Calculated properties

Formula  Space group  Case  Theory  Remark  Result
Sc4RuCo  P4/mmm  +0.5% biaxial strain in the (001) plane  r2SCAN  -  magnetic moment 0.17 μB/atom
amorphous Y2O3  -  Yb on Y's site  HSE06  this method failed its lab check; a learned potential made the glass; the carrier often lies away from the defect  standard deviation over sites of the transition level above valence band (+1/0) 0.26 eV
Zr₂NiSn  P2₁/m  -  r2SCAN  -  colour CIELAB (L*) 72; colour CIELAB (a*) 1; colour CIELAB (b*) -1; colour CIELAB (C*) 2
Ag₂HgZnBr₄  I-42m  -  r2SCAN  -  formation energy -0.52 eV/atom
Ti₃MnFe₂  P4/mmm  -  LDA  doubtful: it includes the strain energy of another functional's geometry  formation energy -0.43 eV/atom
Sc₃VO₇  C222₁  conduction electrons  HSE06 + SOC  -  Seebeck coefficient at 600 K (doping 1e+18 per cm³) -721 μV/K; Seebeck coefficient at 600 K (doping 1e+19 per cm³) -523 μV/K; Seebeck coefficient at 600 K (doping 1e+20 per cm³) -328 μV/K; Seebeck coefficient at 600 K (doping 1e+21 per cm³) -151 μV/K
Ba₂Ni₅Ge₄  C2/m  -  r2SCAN  -  shear modulus 27.6 GPa; Young's modulus 73.2 GPa; Poisson ratio 0.32; density 6.78 g/cm³; hydrostatic bulk modulus 68.4 GPa; universal anisotropy index 3.1
Pm-3m HoTl(110) on a P4/nmm TmOI(001) substrate  -  -  r²SCAN+rVV10  this method failed a lab check: work of separation  work of separation 0.27 J/m²
Ti₂NbTe₂  I4/mmm  on the lattice of Hf2NbTe2  r²SCAN+D3(BJ)  without LO-TO splitting  highest zone-center phonon 252 cm-1
MgCoBO₄  Pnma  aluminum dopant on a magnesium site  r²SCAN with HSE06 band edges  -  transition level above valence band (+1/0) 3.26 eV; transition level below conduction band (+1/0) 1.14 eV
Sr₆Si₂NF  Fm-3m  -  r²SCAN+rVV10 shifted to the HSE06 gap  -  refractive index at long wavelengths 3.91; electronic permittivity 15.3; refractive index at 589 nm 3.26; onset of direct absorption at 1 per μm 0.39 eV; computed onset above band gap 0.00 eV; onset of direct absorption at 10 per μm 1.09 eV
TiCoSi  P-62m  -  r2SCAN  -  elastic constant (C11) 295 GPa; elastic constant (C12) 80.2 GPa; elastic constant (C13) 157 GPa; elastic constant (C33) 269 GPa; elastic constant (C44) 139 GPa
Hf₂ZrSb  Cmcm  -  r2SCAN  -  computed band gap with spin-orbit coupling 0.00 eV
Ba₃Pb₂ThO₉  P-3m1  -  r²SCAN + SOC  -  valence spin splitting 0.00 meV; valence spin splitting coefficient α 0.00 eV Å; conduction spin splitting 0.00 meV; conduction spin splitting coefficient α 0.00 eV Å
AgNO3  R3c  neutral O vacancy, O-rich  r2SCAN  -  unrelaxed formation energy 1.46 eV; change of net moment 0.0 μB
RbZnSbCl₆  P312  -  r²SCAN+rVV10  -  electron mass (in the ab plane) 1.3 m_e; electron mass (along c) 4.7 m_e
NiRh₄Ga₃  Pmmm  -  r2SCAN  -  site moments (Ni) 1.04 μB
h-BN  P6₃/mmc  magnesium-carbon pair (Mg_B–C_N)  HSE06  -  transition level above valence band (+1/0) 0.78 eV; transition level below conduction band (+1/0) 4.78 eV
Cr2B  Pnma  -  r2SCAN  -  interband ε2 (0.5 eV) 82; interband ε2 (0.75 eV) 61; interband ε2 (1 eV) 41; interband ε2 (1.25 eV) 31; interband ε2 (1.5 eV) 28; interband ε2 (2 eV) 25
ScGa₃N₄  Cm  magnesium dopant on a scandium site  r²SCAN with HSE06 band edges  further charges may be stable  zero phonon line (electron capture at charge 0) 2.62 eV; relaxation energy (electron capture at charge 0) 0.49 eV; mean phonon energy (electron capture at charge 0) 62 meV; lower bound on the Huang Rhys factor (electron capture at charge 0) 7.9; classical barrier to nonradiative capture (electron capture at charge 0) 2.31 eV; emission peak if radiative (electron capture at charge 0) 2.13 eV
MgH₄S₂I₂  Cmm2  -  r²SCAN+rVV10  -  rms displacement along one axis at 298 K (Mg) 0.154 Å; rms displacement along one axis at 298 K (H) 0.292 Å; rms displacement along one axis at 298 K (S) 0.175 Å; rms displacement along one axis at 298 K (I) 0.158 Å
TbCuIn  P-62m  -  r2SCAN  -  resistivity times mean free path along worst axis 40.2 ×10⁻¹⁶ Ω m²
Na₃MnSc₂S₆  C2/m  -  r2SCAN  -  nearest neighbours (Mn–S) 2.40 Å; nearest neighbours (Sc–S) 2.56 Å; nearest neighbours (Na–S) 2.80 Å
SrLaTe₂  R-3m  -  r²SCAN+rVV10  -  field gradient Vzz (Sr) -0.31 ×10²¹ V/m²; field gradient's asymmetry (Sr) 0.00; quadrupole coupling size (Sr) 2.29 MHz; highest NQR line (Sr) 0.382 MHz; field gradient Vzz (La) -0.36 ×10²¹ V/m²; field gradient's asymmetry (La) 0.00
Cd₂AlSbSe₂  R3m  -  HSE06  -  computed band gap 1.09 eV
1L MoSi₂N₄/ZrSiSe interface  -  -  r²SCAN+rVV10  -  unrelaxed work of separation 0.305 J/m²; spacing 3.34 Å; work function of the contact 4.90 eV; change of vacuum level on adding the sheet -0.0790 eV
Zn2SnGeN4  I-4  -  r2SCAN  -  hole mass (in the ab plane) 1.2 m_e; hole mass (along c) 1.0 m_e
SnₓMo₁₋ₓS₂ (x = 0.619)  P-3m1  randomly substituted solid solution  HSE06  -  computed band gap 0.84 eV
Ba₂ZnTeO₆  R-3m  -  r2SCAN  has imaginary modes  most imaginary phonon frequency -36 cm-1; highest phonon frequency 752 cm-1; highest longitudinal phonon frequency at gamma 752 cm-1
hydroxyl topaz (Al₂SiO₄(OH)₂)  Pnma  -  optB88-vdW  -  volume 8.3 Å³/atom
CaO₂  Immm  -  r2SCAN  -  rms displacement along one axis at 0 K (Ca) 0.047 Å; rms displacement along one axis at 0 K (O) 0.062 Å
Fe₂SiO₄  I-42d  -  r2SCAN  -  lead of the best altermagnetic order over the best other -3.4 meV per magnetic atom